DFT results

Q: What does r2SCAN+rVV10 give for t-ZrO$_2$ (101)/α-GaGeTe (0001)?
A: The interfacial work of separation is 0.33 J/m2, the shortest film–substrate distance is 3.27 angstrom and the interface dipole barrier is 0.63 eV.

Task: estimate the r²SCAN result for TlPr(SeO₄)₂ (space group R3̄).
Answer: electron density-of-states effective mass 2.7 m_e, N$_c$ at 300 K 1.1e+20 cm^-3, energy separation to the next conduction band 0.73 eV, hole effective mass 6.5 m_e, valence band DOS mass 15 m_e and effective density of states in the valence band at 300 K 1.4e+21 cm^-3

Q: What does DD-RSH-CAM give for a Sb-on-Te substitution in zincospiroffite (Zn$_2$Te$_3$O$_8$) (8f site, fractional coordinates 0.14, 0.2, 0.05)?
A: The trap level E$_t$ − E$_v$ (+1/-1) is 2.41 eV and the trap depth E$_c$ − E$_t$ (+1/-1) is 3.48 eV.

Task: estimate the r²SCAN result for TaMnCo2 (space group Fm-3m).
Answer: magnetic moment per atom 1.50 μB/atom

Task: estimate the TASK result for MnMgF$_6$ (space group R$\bar{3}$) (10 GPa).
Answer: largest atomic spin magnetic moment 2.939 μB

Q: What does r²SCAN give for Sn$_4$TaTi (space group I4/mcm)?
A: The ε$_2$^inter(3 eV) is 16 and the ε$_2$^inter(5 eV) is 12.

Task: estimate the r²SCAN result for GeNbO$_4$ (space group R$\bar{3}$m).
Answer: formation energy -2.01 eV per atom

Q: What does r²SCAN give for Al$_6$Cu$_2$Ni (space group I4/mmm)?
A: The ρ(300 K) for 8 nm × 8 nm wire from r2SCAN is 15.1 μΩ·cm.

As measured, CaHPO4 (monetite, P-1) has a refractive index of 1.614 (at 589 nm, single listed index).
Q: What does HSE give for monetite (CaHPO$_4$) (space group P1)?
A: The high-frequency dielectric constant ε$_∞$ is 2.60, the n is 1.61, the birefringence is 0.037, the reflectivity below the band gap is 0.055 and the electronic polarisability is 6.43 Å³ per formula unit.

Q: What does r2SCAN+U+rVV10 give for La3FeO6 (space group Cmc21)?
A: The magnetic moment per atom is 0.50 μB/atom.

Q: What does r2SCAN+rVV10 give for the (131) surface of ScTi5N6 (space group C2/m)?
A: The work function is 2.61 eV.

Task: estimate the r²SCAN result for beta-V$_2$N (space group P$\bar{3}$1m).
Answer: electron-phonon coupling strength 0.45, percentage of the electron-phonon coupling constant λ from the three lowest branches 34 %, SC transition temperature (Tc) 1.1 K, superconducting Tc from anisotropic theory 1.3 K, Tc (McMillan) 1.3 K and Allen–Dynes T$_c$ 1.3 K

Task: estimate the r²SCAN result for Dy2SiO4Se (space group Pbcm).
Answer: splitting of the top two valence bands 0.00 eV

Task: estimate the HSEsol result for AgLaSrSe$_3$ (space group C2/m) (+1.5% biaxial strain in (010), no Poisson relaxation).
Answer: calculated band gap E$_g$ 1.71 eV

Q: What does r²SCAN give for RhZr$_3$Sc$_3$Te$_2$ (space group P$\bar{6}$2m)?
A: The ε$_2$^inter(0.5 eV) is 62, the ε$_2$^inter(0.75 eV) is 40, the ε$_2$^inter(1 eV) is 37, the ε$_2$^inter(1.25 eV) is 33, the ε$_2$^inter(1.5 eV) is 23 and the ε$_2$^inter(2 eV) is 15.

Q: What does HSE give for Sn on Hf's site in amorphous HfO2 (remark: this method missed its lab check; a learned potential made the glass)?
A: The σ of the vertical level E − E$_V$ over sites, q = -1 → 0 is 0.49 eV, the σ of the vertical level E − E$_V$ over sites, q = -1 → -2 is 0.41 eV and the σ of the vertical level E − E$_V$ over sites, q = -2 → -1 is 0.53 eV.

Q: What does r²SCAN give for VZnAgO$_4$ (space group I$\bar{4}$)?
A: The bulk modulus under hydrostatic loading is 63.3 GPa.

Q: What does r2SCAN+rVV10 give for BaAg6Bi2 (space group P4/mmm)?
A: The shear modulus G is 16.3 GPa, the Young's modulus (Y) is 44.8 GPa, the ν is 0.37, the D$_{calc}$ is 9.24 g/cm³, the bulk modulus under hydrostatic loading is 58.1 GPa and the A^U is 2.3.

Task: estimate the r2SCAN+U result for ZrMnO$_3$ (space group R3c) (for T = 600 K).
Answer: lattice thermal conductivity along the a axis within a single 100 nm grain 2.8 W m-1 K-1, lattice thermal conductivity along the b axis within a single 100 nm grain 2.8 W m-1 K-1 and κ$_L$ along c in a single 100 nm grain 2.9 W m-1 K-1

Q: What does r2SCAN+D3(BJ) give for H$_2$InF$_5$ (space group P1)?
A: The D$_{calc}$ is 3.735 g/cm³, the mean distance to the closest neighbouring atom is 1.369 angstrom, the length of lattice vector a is 4.078 angstrom, the b lattice parameter is 4.213 angstrom, the lattice parameter c is 5.773 angstrom and the first-shell ⟨d⟩ at the F site is 1.475 angstrom.

Q: What does r²SCAN give for Al$_6$MoZr (space group P4/mmm)?
A: The minimum Al–Al interatomic distance is 2.73 angstrom, the closest Mo–Al contact distance is 2.73 angstrom and the closest Zr–Al contact distance is 2.73 angstrom.

Task: estimate the r2SCAN shifted to the HSE06 gap result for ZnCaRbF$_6$ (space group Imma).
Answer: calculated absorption threshold measured from the band-gap energy 0.09 eV, optical absorption coefficient for vertical transitions at a wavelength of 589 nm 7.3 per μm and limiting efficiency of a 0.5-micrometre-thick solar cell based on the direct absorption spectrum 23.5 %

Task: estimate the r2SCAN+rVV10 result for PuAg$_2$K$_2$Se$_4$ (space group C2/m).
Answer: distance to the convex hull 0.0 meV per atom, E$_{coh}$ 3.68 eV per atom, D$_{calc}$ 5.99 g/cm³ and spin-orbit-corrected formation energy per atom -1.164 eV per atom

Q: What does GGA-PBEsol give for Ge$_7$S$_5$Se$_2$ (space group R$\bar{3}$m)?
A: The C44 is 73.66 GPa, the ν (Hill average) is 0.202, the polycrystalline longitudinal sound velocity is 5.297 km/s, the polycrystalline shear wave velocity is 3.237 km/s and the θ$_D$^el is 394.0 K.